{"compound": "PtNiGeSi", "space_group": "Pmm2", "method": "PBEsol+DMFT", "electronic specific heat coefficient [mJ/(mol K²)]": 2.508}
{"compound": "Ta₄MoFe₃", "space_group": "Pmmm", "method": "DFT-r2SCAN", "convex hull distance ΔE_hull [meV atom⁻¹]": 60, "cohesive energy [eV per atom]": 6.49, "D(EF) [per eV per atom]": 0.66, "bare Sommerfeld coefficient [mJ/(mol K²)]": 12.40, "ρ [g/cm^3]": 13.72, "formation energy with SOC [eV per atom]": -0.072}
{"compound": "aluminum (Al)", "method": "r2SCAN, quasi-harmonic to first order, at constant pressure, with the electrons' part, if any", "r2SCAN isobaric heat capacity at 300 K [J/(mol K)]": 23.4, "lab value": "heat capacity 24.2 J/(mol K) (fcc, 273 to 373 K)"}
{"compound": "antiperovskite Sr3PbO", "space_group": "Pm-3m", "method": "r2SCAN+rVV10", "convex hull distance ΔE_hull [meV atom⁻¹]": 0.0, "cohesive energy [eV per atom]": 4.06, "D(EF) [per eV per atom]": 0.003, "bare Sommerfeld coefficient [mJ/(mol K²)]": 0.035, "ρ [g/cm^3]": 5.94, "formation energy with SOC [eV per atom]": -1.711}
{"compound": "La₂Y₃ScTe₆", "space_group": "C2/m", "method": "r2SCAN+rVV10", "convex hull distance ΔE_hull [meV atom⁻¹]": 46, "cohesive energy [eV per atom]": 4.98, "D(EF) [per eV per atom]": 0.65, "bare Sommerfeld coefficient [mJ/(mol K²)]": 18.4, "ρ [g/cm^3]": 6.27, "formation energy with SOC [eV per atom]": -1.576}
{"compound": "Ti₃TaMo₈(001) slab", "space_group": "Immm", "system": "4.8 Å thick film", "method": "PBEsol+DMFT", "electronic specific heat coefficient [mJ/(mol K²)]": 56.08}
{"compound": "spiroffite (Mn₂Te₃O₈)", "method": "r2SCAN+U", "Cv(50 K) [J/(mol K)]": 57, "Cv(100 K) [J/(mol K)]": 126, "Cv(200 K) [J/(mol K)]": 212, "Cv(298 K) [J/(mol K)]": 256, "Cv(600 K) [J/(mol K)]": 303, "Cv(1000 K) [J/(mol K)]": 316}
{"compound": "Ti₃Mo₂", "space_group": "I4/mmm", "method": "PBEsol+DMFT", "electronic specific heat coefficient [mJ/(mol K²)]": 23.905, "lab value": "Ti0.6Mo0.4 (alloy, Im-3m): Sommerfeld coefficient 6.1 mJ/(mol K²) (quenched, nominal composition, low-temperature specific heat)"}
{"compound": "CeMn₂Al₁₀", "space_group": "Cmcm", "method": "DFT-r2SCAN", "convex hull distance ΔE_hull [meV atom⁻¹]": 0.0, "cohesive energy [eV per atom]": 3.86, "D(EF) [per eV per atom]": 0.52, "bare Sommerfeld coefficient [mJ/(mol K²)]": 15.9, "ρ [g/cm^3]": 4.08}
{"compound": "Lu₂PdAg", "space_group": "P4/mmm", "method": "PBEsol+DMFT", "electronic specific heat coefficient [mJ/(mol K²)]": 5.484}
{"compound": "Ca₃NiPt₈", "space_group": "R3̄m", "method": "DFT-r2SCAN", "convex hull distance ΔE_hull [meV atom⁻¹]": 53, "cohesive energy [eV per atom]": 5.45, "D(EF) [per eV per atom]": 0.56, "bare Sommerfeld coefficient [mJ/(mol K²)]": 15.7, "ρ [g/cm^3]": 13.49, "formation energy with SOC [eV per atom]": -0.733}
{"compound": "crystalline PtSn₂", "method": "DFT-r2SCAN", "volume change vs. the unreacted elements [%]": -3.36, "formation energy relative to the pure elements [kJ/mol]": -151.2, "reaction energy for formation from competing phases [kJ/mol]": -6.9, "Young's modulus [GPa]": 82.4, "bulk elastic modulus [GPa]": 106, "rigidity modulus [GPa]": 30}
{"compound": "Cu2ZnVS4", "space_group": "I-42m", "system": "on the lattice of Cu2ZnSnS4", "method": "PBEsol+DMFT", "electronic specific heat coefficient [mJ/(mol K²)]": 36.536}
{"compound": "La₂OSeF₂", "space_group": "P6₃/m", "method": "DFT-r2SCAN", "entropy of lattice vibrations at 50 K [J/(mol K)]": 15.0, "entropy of lattice vibrations at 100 K [J/(mol K)]": 53.4, "entropy of lattice vibrations at 200 K [J/(mol K)]": 124.2, "entropy of lattice vibrations at 298 K [J/(mol K)]": 175.2, "entropy of lattice vibrations at 600 K [J/(mol K)]": 274.2, "entropy of lattice vibrations at 1000 K [J/(mol K)]": 349.8}
{"compound": "amorphous Sb₆₀Te₄₀", "method": "r2SCAN+rVV10", "remark": "a learned potential made the glass", "S_vib at T = 300 K [k_B per atom]": 6.01, "zero-point vibrational energy (ZPVE) [meV atom⁻¹]": 17.2}
{"compound": "YPu₃Te₄", "space_group": "Cmmm", "method": "r2SCAN+rVV10", "convex hull distance ΔE_hull [meV atom⁻¹]": 0.0, "cohesive energy [eV per atom]": 4.67, "D(EF) [per eV per atom]": 0.84, "bare Sommerfeld coefficient [mJ/(mol K²)]": 15.76, "ρ [g/cm^3]": 9.01, "formation energy with SOC [eV per atom]": -1.412}
{"compound": "amorphous 95.3TiO₂·4.7Al₂O₃", "method": "r2SCAN+rVV10", "remark": "a learned potential made the glass", "S_vib at T = 300 K [k_B per atom]": 1.98, "zero-point vibrational energy (ZPVE) [meV atom⁻¹]": 76.1}
{"compound": "Ca₂Cu₃Ga₆", "space_group": "P6̄2m", "method": "DFT-r2SCAN", "convex hull distance ΔE_hull [meV atom⁻¹]": 36, "cohesive energy [eV per atom]": 3.34, "D(EF) [per eV per atom]": 0.31, "bare Sommerfeld coefficient [mJ/(mol K²)]": 8.1, "ρ [g/cm^3]": 5.75}
{"compound": "LaBiCu₂O₂S₂", "space_group": "P4mm", "method": "DFT-r2SCAN", "entropy of lattice vibrations at 50 K [J/(mol K)]": 39.2, "entropy of lattice vibrations at 100 K [J/(mol K)]": 100.8, "entropy of lattice vibrations at 200 K [J/(mol K)]": 197.6, "entropy of lattice vibrations at 298 K [J/(mol K)]": 266.4, "entropy of lattice vibrations at 600 K [J/(mol K)]": 398.4, "entropy of lattice vibrations at 1000 K [J/(mol K)]": 498.4}
{"compound": "KMo3S3", "space_group": "P63/m", "method": "DFT-r2SCAN", "convex hull distance ΔE_hull [meV atom⁻¹]": 0.0, "cohesive energy [eV per atom]": 4.75, "D(EF) [per eV per atom]": 0.007, "bare Sommerfeld coefficient [mJ/(mol K²)]": 0.112, "ρ [g/cm^3]": 4.68}
{"compound": "amorphous (SnO₂)₀.₇₄₂(In₂O₃)₀.₂₅₈", "method": "r2SCAN+rVV10", "remark": "a learned potential made the glass", "S_vib at T = 300 K [k_B per atom]": 2.49, "zero-point vibrational energy (ZPVE) [meV atom⁻¹]": 65.6}
{"compound": "Ba₂CuO₃", "space_group": "Immm", "method": "DFT-r2SCAN", "Cv(50 K) [J/(mol K)]": 33.6, "Cv(100 K) [J/(mol K)]": 75.6, "Cv(200 K) [J/(mol K)]": 117.0, "Cv(298 K) [J/(mol K)]": 132.6, "Cv(600 K) [J/(mol K)]": 145.2, "Cv(1000 K) [J/(mol K)]": 148.2}
{"compound": "IrPTe", "space_group": "P213", "method": "DFT-PBEsol", "lowest zone-center optical phonon frequency (negative if imaginary) [cm-1]": 107.3, "average high-frequency dielectric constant": 18.12, "mean coefficient of linear thermal expansion at T = 300 K [ppm/°C]": 5.542, "Grüneisen parameter at 300 K": 1.436, "isobaric heat capacity Cp at T = 300 K [J/(mol K)]": 67.41, "standard entropy at 298.15 K [J/(mol K)]": 81.60}
{"compound": "Ba₂ZnAl₄Si₃", "space_group": "P4̄m2", "method": "DFT-r2SCAN", "convex hull distance ΔE_hull [meV atom⁻¹]": 73, "cohesive energy [eV per atom]": 3.67, "D(EF) [per eV per atom]": 0.25, "bare Sommerfeld coefficient [mJ/(mol K²)]": 5.9, "ρ [g/cm^3]": 4.05}